{"compound": "Mg4Sc5Ni(101) surface", "space_group": "No. 123", "system": "film thickness 12.6 Å", "method": "DFT-PBEsol", "work function [eV]": 3.40}
{"compound": "Th6N5", "space_group": "C2/m", "system": "(021) surface", "method": "DFT-r2SCAN", "work function [eV]": 2.70}
{"compound": "Nb4CAs3", "space_group": "P63/mmc", "system": "(10-10) surface", "method": "DFT-r2SCAN", "work function [eV]": 4.57}
{"compound": "Y3Si4(100) surface", "space_group": "No. 63", "system": "terminated by Y3Si4 over Y3Si4", "method": "DFT-r2SCAN", "work function [eV]": 3.23}
{"compound": "HoIr2Si2", "space_group": "P4/nmm", "system": "(101) surface, ending in IrSi over IrSi and IrSi", "method": "DFT-r2SCAN", "work function [eV]": 5.06}
{"compound": "InZr3N2(0001) surface", "space_group": "No. 194", "system": "terminated by Zr over N, Zr and N", "method": "DFT-r2SCAN", "work function [eV]": 4.46}
{"compound": "Sc2TiRh5B2(311) surface", "space_group": "No. 127", "system": "terminated by a half-occupied layer of Rh over ScRhB", "method": "DFT-r2SCAN", "work function [eV]": 4.16}
{"compound": "ScAuGe(0001) surface", "space_group": "No. 186", "system": "terminated by a half-occupied layer of Sc over Ge", "method": "DFT-r2SCAN", "work function [eV]": 3.01}
{"compound": "V3C2(10-10) surface", "space_group": "No. 167", "system": "terminated by V3C2 over V3C2", "method": "DFT-r2SCAN", "work function [eV]": 3.84}
{"compound": "FeCoSb4(110) surface", "space_group": "No. 10", "system": "film thickness 8.4 Å", "method": "DFT-PBEsol", "remark": "doubtful", "work function [eV]": 4.57}
{"compound": "SmRh3B(110) surface", "space_group": "No. 221", "system": "terminated by 2 Rh over SmRhB", "method": "DFT-r2SCAN", "work function [eV]": 4.09}
{"compound": "Sc2ReAl(111) surface", "space_group": "No. 225", "method": "DFT-r2SCAN", "work function [eV]": 3.50}
{"compound": "Ti4Al(105) surface", "space_group": "No. 74", "method": "DFT-r2SCAN", "work function [eV]": 4.24}
{"compound": "MgP2(100) surface", "space_group": "No. 96", "system": "terminated by P over P and Mg", "method": "DFT-r2SCAN", "work function [eV]": 4.44}
{"compound": "Hf2Mn3Ga", "space_group": "P63/mmc", "system": "(10-10) surface, 4.2 Å film", "method": "DFT-PBEsol", "work function [eV]": 3.81}
{"compound": "CaCu2P2(103) surface", "space_group": "No. 139", "method": "DFT-r2SCAN", "work function [eV]": 3.85}